Simulation summary

Formula  Space group  Theory  Colour CIELAB (L*)  Colour CIELAB (a*)  Colour CIELAB (b*)  Colour CIELAB (C*)
Li2TiIr2ZnGa2  P-4m2  r²SCAN  77  -4  -1  5